Simulation summary

crystal  space group  case  theory  trap level Et − Ev (0/1−) [eV]  trap depth Ec − Et (0/1−) [eV]
Ag2P3  C2/m, monoclinic  P-site Si, crystallographic site 4i, (x, y, z) = (0.32, 0, 0.03)  r2SCAN with HSE06 band edges  0.03  0.99